DFT results

r2SCAN predicts that Sc$_{6}$Te$_{3}$Se$_{2}$ (space group C2/m, no. 12) has a cell volume V (Z = 2) of 528.7 Å³ and a volume per atom of 24.03 Å³.
r2SCAN predicts that the Pa-Ru-In compound Pa$_{2}$Ru$_{2}$In (space group P4/mbm, no. 127) has a unit-cell volume of 206.0 Å³ and a number of atoms in the cell of 10.
r2SCAN gives the beryllium gallium telluride BeGa$_{2}$Te$_{4}$ (space group I-4, no. 82) a volume of the unit cell (Z = 2) of 404.7 Å³.
PBEsol predicts that MgZr$_{3}$Ir$_{2}$NiIn$_{2}$ (space group Amm2, no. 38) has a conventional cell volume of 323.3 Å³ and a number of atoms in the cell of 18.
r2SCAN gives the Sc-Ag-Au-Zn compound Sc$_{4}$AgAu$_{2}$Zn (space group R-3m, no. 166) a unit-cell volume (hexagonal axes, Z = 3) of 461.8 Å³.
rVV10 gives KOH (space group P2$_{1}$/c, no. 14) a conventional cell volume of 163.9 Å³ and a number of formula units Z of 4.
r²SCAN+rVV10 predicts that Ag2PuI6 (space group R3) has a unit cell volume (hexagonal axes, Z = 3) of 968.2 Å³.
SevenNet-l3i5 (machine-learned potential) predicts that the sodium nitride NaN$_{3}$ (space group R-3m, no. 166) has a volume of the unit cell (hexagonal axes) of 182.2 Å³ and a number of formula units Z of 3.
PBEsol predicts that WC-type MoN (space group P-6m2) has a unit-cell volume (2 atoms) of 19.75 Å³ and a volume per atom of 9.877 Å³.
r2SCAN predicts that ZnSiAsP (space group Cc, no. 9) has a cell volume (Z = 4) of 321.8 Å³.
HSE06 predicts that HfAl4C4 (space group P-3m1) has a volume of the unit cell of 104.9 Å³ and a number of atoms in the cell of 9.
LDA predicts that Ba2Sr2Pd (space group P4/mmm) (remark: doubtful: the cell isn't fully relaxed) has a unit cell volume (Z = 1) of 193.2 Å³.
MACE-MPA-0 (machine-learned potential) predicts that the copper scandium oxide CuScO$_{2}$ (space group Fdd2, no. 43) has a cell volume V of 524.6 Å³ and a number of formula units Z of 8.
r²SCAN+U predicts that the strontium nickel oxide Sr$_{3}$NiO$_{5}$ (space group P4/mmm, no. 123) has a volume of the unit cell (9 atoms) of 125.1 Å³ and a volume per atom of 13.90 Å³.
PET-OMat-S (machine-learned potential) predicts that AgCuNiSn (space group Pmmm) has a cell volume of 61.46 Å³ and a number of atoms in the cell of 4.
optB88-vdW predicts that L12 PdCu$_{3}$ has a unit cell volume of 52.62 Å³ and a number of atoms in the cell of 4.